{"compound": "cubic TiPtAl₂", "space_group": "Fm3̄m", "method": "EAM (force field)", "unit cell volume (Z = 4) [Å³]": 265.6}
{"compound": "tetragonal Ti₂WAl", "space_group": "P4/mmm", "method": "r²SCAN", "unit cell volume (4 atoms) [Å³]": 64.49, "volume per atom [Å³]": 16.12}
{"compound": "CaF2-type NiSi₂", "method": "LDA", "unit cell volume [Å³]": 151.9, "number of atoms in the cell": 12}
{"compound": "tetragonal BaYAu₂", "space_group": "P4/mmm", "method": "LAK", "unit cell volume (Z = 1) [Å³]": 114.9}
{"compound": "AlB2-type CrB₂", "space_group": "P6/mmm", "method": "BEEF-vdW", "remark": "doubtful", "unit cell volume (3 atoms) [Å³]": 23.06, "volume per atom [Å³]": 7.685}
{"compound": "trigonal NiGe₃", "space_group": "P3̄m1", "method": "r²SCAN", "unit cell volume (80 atoms) [Å³]": 1381}
{"compound": "Li2PdPt", "space_group": "R-3m", "method": "optB86b-vdW", "unit cell volume (hexagonal axes, Z = 3) [Å³]": 164.4}
{"compound": "Sr2LaNbO6", "space_group": "C2/m", "method": "HSE", "unit cell volume [Å³]": 301.7, "number of formula units Z": 2, "volume per atom [Å³]": 15.09}